{"formula": "CsAgPuS₃", "sg": "#63", "xc": "r2SCAN+rVV10", "magnetization M [μB/atom]": 0.7}
{"formula": "ZrRhPdPt", "sg": "#47", "xc": "r²SCAN", "resistivity × MFP, worst axis [×10⁻¹⁶ Ω m²]": 12.7}